First-principles data

According to DFT (PBE), YRu2B2C (space group I4/mmm, No. 139) has a volume of 12 Å³/atom.
At the DFT (PBE) level, ScGaN2 (space group P3m1, No. 156) (biaxial ε∥ = +3%, (0001) plane) shows a volume of 14 Å³/atom.
At the r2SCAN meta-GGA level, LuCuB4 (space group Cmmm, No. 65) shows a volume of 10 Å³/atom.
At the r2SCAN meta-GGA level, CeFe8Rh4 (space group I4/mmm, No. 139) shows a volume of 15 Å³/atom.